With AMSET (r²SCAN's bands fitted to HSE06's, without spin-orbit coupling), we obtain for alpha-titanium nitride bromide (space group Pmmn) (temperature: 300, bands: hse06, carriers: electrons, doping: 19) a S (AMSET, ne = 10¹⁹ cm⁻³, T = 300 K) of -257 μV/K, an n-type PF_max at 300 K calculated with AMSET of 12.5 μW/(cm K²), a peak n-type thermoelectric power factor S²σ at 300 K along the most favorable axis, from AMSET of 22.0 μW/(cm K²), a ratio of the maximum n-type power factor along the best axis to the worst-axis power factor at the same carrier concentration (AMSET, 300 K) of 1000 and a peak n-type ZT at 300 K with an assumed lattice thermal conductivity of 0.35.